| compound | symmetry | method | remark | result |
|---|---|---|---|---|
| Y8CuIn3 | P63mc | r2SCAN | - | energy above the ground-state hull 0.0 meV per atom; cohesive energy of the solid 4.09 eV per atom; density of states at the Fermi energy 0.76 per eV per atom; Sommerfeld parameter γ from the bare DOS at EF 21.5 mJ/(mol K²); density ρ 5.59 g/cm3 |
| Fe1 Ga1 Rh1 V1 | No. 216 | r2SCAN | - | energy above the ground-state hull 51 meV per atom; cohesive energy of the solid 4.79 eV per atom; density of states at the Fermi energy 0.37 per eV per atom; Sommerfeld parameter γ from the bare DOS at EF 3.44 mJ/(mol K²); density ρ 8.95 g/cm3 |
| Ag1 Ba2 In3 Mg4 | No. 115 | r2SCAN | - | energy above the ground-state hull 62 meV per atom; cohesive energy of the solid 2.42 eV per atom; density of states at the Fermi energy 0.47 per eV per atom; Sommerfeld parameter γ from the bare DOS at EF 11.2 mJ/(mol K²); density ρ 4.68 g/cm3 |
| Au1 Zr1 | No. 129 | r2SCAN | - | lowest Γ-point phonon frequency excluding acoustic modes (imaginary reported as negative) 88.22 1/cm; mean linear expansion coefficient α at 300 K 9.546 10⁻⁶/K; Grüneisen parameter at 300 K 1.931; Cp(300 K) 49.62 J/(mol K); entropy (298.15 K) 80.26 J/(mol K) |
| B2 Ba1 Rh2 | No. 139 | PBEsol+DMFT | - | electronic heat capacity coefficient 3.020 mJ/(mol K²) |
| Lu6 O12 W1 | No. 148 | r2SCAN | - | CV at 50 K 76 J/(mol K); CV at 100 K 171 J/(mol K); CV at 200 K 304 J/(mol K); CV at 298 K 372 J/(mol K); CV at 600 K 443 J/(mol K); CV at 1000 K 462 J/(mol K) |
| BiAsS3 | Pnma | r2SCAN+rVV10 | - | vibrational entropy at 50 K 27.5 J/(mol K); vibrational entropy at 100 K 68.5 J/(mol K); vibrational entropy at 200 K 134.0 J/(mol K); vibrational entropy at 298 K 179.5 J/(mol K); vibrational entropy at 600 K 263.5 J/(mol K); vibrational entropy at 1000 K 326.5 J/(mol K) |
| amorphous Cu0.44Zr0.29Ni0.16B0.11 alloy | - | r2SCAN | a learned potential made the glass | vibrational entropy S_vib at 300 K 3.85 k_B per atom; zero-point energy (ZPE) 36.2 meV per atom |